First-principles data

* Mg2Zn4Se5Te (P3m1): PET-OMat-S (machine-learned potential) (remark: without LO-TO splitting) top optical phonon 305 cm-1
* mercury gallium selenide (P-42m): LDA (remark: without LO-TO splitting) top optical phonon 265 cm-1